Simulation summary

With r2SCAN+rVV10, we obtain for fcc Ni(111) on top of rock-salt NaI(110) a shortest interatomic distance across the interface of 2.69 Å and an interface dipole of 1.67 eV.
Calculations on orthorhombic In<sub>4</sub>As<sub>3</sub>Bi (space group Amm2) with DFT (PBEsol) yield a density of 6.083 g/cm³, an avg. NN distance r<sub>NN</sub> of 2.671 Å, a lattice parameter a of 4.405 Å, a unit-cell parameter b of 8.840 Å, a length of lattice vector c of 12.52 Å and a mean In-site bond distance (CN = 4) of 2.707 Å.
With r2SCAN meta-GGA, we obtain for rhombohedral barium manganate(V) (space group R-3m) a bulk modulus B<sub>0</sub> of 79 GPa.
Calculations on monoclinic V<sub>2</sub>FePt<sub>8</sub> (space group C2/m) with r2SCAN meta-GGA yield a Bader partial charge averaged over V sites of 1.38 e, a Bader partial charge averaged over Fe sites of 0.98 e and a Bader partial charge averaged over Pt sites of -0.47 e.
Calculations on orthorhombic HgZnS<sub>2</sub> (space group Pmc2<sub>1</sub>) with r2SCAN meta-GGA (remark: signs depend on the cell's orientation) yield an electronic contribution to the electro-optic coefficient r33 of -3.15 pm/V, an electronic contribution to the electro-optic coefficient r23 of 1.78 pm/V, an electronic contribution to the electro-optic coefficient r51 of 1.14 pm/V, an electronic contribution to the electro-optic coefficient r42 of 1.75 pm/V and an electronic contribution to the electro-optic coefficient r13 of 1.19 pm/V.
With HSE06 hybrid DFT, we obtain for the In<sub>Zn</sub> defect in triclinic RbZn<sub>2</sub>(HPO<sub>4</sub>)(PO<sub>4</sub>) (space group P-1) (2i Wyckoff site with reduced coordinates (0.31, 0.39, 0.89)) an E(-/+) - E<sub>VBM</sub> of 4.15 eV and an E<sub>CBM</sub> - E(-/+) of 1.81 eV.
Calculations on monoclinic La<sub>2</sub>Bi<sub>2</sub>O<sub>7</sub> (space group P2<sub>1</sub>) with r2SCAN meta-GGA yield a m*<sub>h</sub>,b of 5.9 m_e, a hole effective mass along a direction 20° from [10−1] of 38 m_e and a hole effective mass along a direction 11° from [101] of 47 m_e.
With r2SCAN meta-GGA, we obtain for the Y<sub>3</sub>Si<sub>5</sub>/Si(111) metal-semiconductor junction, with Mg segregated at the interface an interfacial energy per unit area (γ<sub>int</sub>) of 0.38 J m⁻².